Simulation summary

Task: estimate the r²SCAN result for V2Fe3Al3 (Immm).
Answer: elastic constant (C44) 55.6 GPa, elastic constant (C55) 146 GPa and elastic constant (C66) 103 GPa

Task: estimate the r²SCAN result for Ga4As3P (P-43m).
Answer: largest Pockels coefficient 2.30 pm/V, largest n3r 82.9 pm/V, largest n3r over the permittivity along the field 6.42 pm/V and refractive index 3.305
Experimentally, GaAs0.75P0.25 (alloy, F-43m) has a refractive index of 3.35 (polycrystal, at 1030 nm, 300 K, Se- or Te-doped, n~1e18 cm-3).

Task: estimate the r²SCAN+U result for Li4FeSbTe2O12 (P1).
Answer: nearest neighbours (Te–O) 1.86 Å, nearest neighbours (Li–O) 1.90 Å, nearest neighbours (Fe–O) 1.95 Å and nearest neighbours (Sb–O) 1.95 Å

Q: What does HSE06 give for Sr6TeS4Se (C2/m) (at 0.5 GPa)?
A: The lattice constant a is 7.569 Å, the lattice constant b is 13.10 Å, the lattice constant c is 7.565 Å, the density is 4.051 g/cm³, the mean distance to the nearest neighbour is 3.004 Å and the shortest distance from S to its first shell of neighbours is 2.965 Å.

Task: estimate the r²SCAN+U result for KUPuCl6 (P-31c).
Answer: energy above hull 63 meV/atom and density 3.95 g/cm³

Q: What does r²SCAN give for CaZnGe2O6 (C2/c) (at 600 K)?
A: The frequency below which heat is carried (50%) is 57 cm-1 and the frequency below which heat is carried (90%) is 182 cm-1.

Task: estimate the r²SCAN result for Ba5SrAu5 (C2/m).
Answer: mean Bader basin volume (Ba) 36.5 Å³, mean Bader basin volume (Sr) 21.6 Å³ and mean Bader basin volume (Au) 45.5 Å³

Q: What does r²SCAN give for Hf3CoAl3Ge2 (P-62m)?
A: The absorption of a small sphere in water (400 to 700 nm) is 10 μm²/μm³ and the absorption of a small sphere in water (700 to 1350 nm) is 4.0 μm²/μm³.

Q: What does vdW-DF-C09 give for Ti4Bi3Sb (R3) (remark: doubtful: it includes the strain energy of another functional's geometry)?
A: The energy of formation is -0.25 eV per atom.

Q: What does r²SCAN+SOC give for CoNi4Al5 (P4/mmm)?
A: The magnetic anisotropy energy is -0.012 meV per magnetic atom and the spin magnetisation is 0.06 T.

Task: estimate the PBEsol result for Cr3Ni (Pm-3n) (+0.5% biaxial strain in the (001) plane).
Answer: reflectance at 589 nm 71.27 %, refractive index at 589 nm 3.355, extinction coefficient at 589 nm 5.268, refractive index at 193 nm 0.926 and extinction coefficient at 193 nm 2.293

Q: What does r²SCAN give for VMoC (P3m1)?
A: The permittivity at 633 nm (ε1) is 4.3 and the permittivity at 633 nm (ε2) is 23.

Q: What does r²SCAN with HSE06 band edges give for a Li(Cd) center in Cd2GeSiP4 (I-4) (site 2c at 0 0.5 0.25, in the growth that favours it most)?
A: The formation energy with Fermi level in mid gap is 0.15 eV.

Task: estimate the r²SCAN result for Ag4MnSb2S6 (P21/c).
Answer: energy of formation -0.35 eV per atom

Q: What does r²SCAN+rVV10 give for C16H12N2NiO8S4 (P-1)?
A: The mean Bader basin volume (N) is 13.1 Å³, the mean Bader basin volume (H) is 4.4 Å³, the mean Bader basin volume (Ni) is 13.3 Å³, the mean Bader basin volume (C) is 8.7 Å³, the mean Bader basin volume (O) is 16.7 Å³ and the mean Bader basin volume (S) is 26.4 Å³.

Q: What does r²SCAN+DMFT at 600 K, paramagnetic, with an assumed rate for phonons give for Cu2GaO4 (R-3m) (double counting: following, bands: r2scan, kelvin: 600) (remark: with mostly assumed scattering)?
A: The resistivity at 600 K by DMFT is 145 μΩ cm.

Q: What does r²SCAN give for Pd2CuAl3 (P-3m1)?
A: The reflectance (450 nm) is 46 %, the reflectance (550 nm) is 45 %, the reflectance (633 nm) is 43 % and the reflectance (650 nm) is 46 %.

Task: estimate the r²SCAN result for TlSrF5 (C2/c).
Answer: energy above hull 79 meV/atom, cohesive energy 4.11 eV/atom, density 4.84 g/cm³ and formation energy with spin-orbit coupling -2.906 eV/atom

Q: What does r²SCAN+rVV10 give for Cu (111)/bcc W (111)?
A: The work of separation is 3.67 J/m², the shortest distance across is 2.39 Å and the contact potential is 0.585 eV.

Task: estimate the r²SCAN result for Ac3ScP2N6 (P-3m1).
Answer: bulk over shear modulus 1.73, longitudinal sound speed 5.51 km/s, transverse sound speed 3.15 km/s, mean sound speed 3.50 km/s, Debye temperature 415 K and minimum lattice thermal conductivity 1.0 W/(m K)

Q: What does r²SCAN with HSE06 band edges give for a NbNi3 contact to β-Ga2O3 (001) (remark: this method failed its lab check)?
A: The electron barrier is 0.29 eV and the hole barrier is 3.89 eV.

Task: estimate the r²SCAN result for Ca3Pd4Sn4 (I-43m).
Answer: plasma frequency 3.41 eV, rms Fermi velocity 4.60 ×10⁵ m/s and resistivity times mean free path 20.8 ×10⁻¹⁶ Ω m²

Q: What does r²SCAN give for Ti3Si2N6 (P-3m1)?
A: The volume is 10.3 Å³ per atom.

Q: What does r²SCAN give for BaNb5O8(001) surface (P4/m) (top layer Nb4O4, then BaNbO4 and, on the other side, top layer BaNbO4, then Nb4O4)?
A: The mean surface energy is 1.59 J/m² and the mean tensile surface stress averaged over directions is 1.9 N/m.